DFT results

With PET-OMat-S (machine-learned potential), we obtain for In2 Sc2 Ti1 Zr1 [P-3m1] a unit cell volume of 131.6 Å³ and a number of formula units Z of 1. With BLYP, we obtain for Hf2C [P-3m1] a unit cell volume of 51.09 Å³ and a number of formula units Z of 1. Calculations on Ge3 O8 Pt1 [P-421m] with r2SCAN yield a unit cell volume (24 atoms) of 233.0 Å³ and a volume per atom of 9.710 Å³. Calculations on CoPt4Ni3 [I4/mmm] with WC yield a unit cell volume (Z = 2) of 208.0 Å³. With PBE, we obtain for Fe2 La3 Ni1 Zn1 [Amm2] a unit cell volume (Z = 4) of 607.9 Å³ and a volume per atom of 21.71 Å³. With OFR2, we obtain for Os1 Te2 [Pa-3] a unit cell volume (12 atoms) of 262.7 Å³. With r2SCAN, we obtain for Ni3 Pt4 Ru1 [I4/mmm] a unit cell volume of 216.1 Å³ and a number of formula units Z of 2. Calculations on N6 Ta2 Ti1 W3 [P3m1] with r2SCAN+D3(BJ) yield a unit cell volume (12 atoms) of 122.4 Å³ and a volume per atom of 10.20 Å³.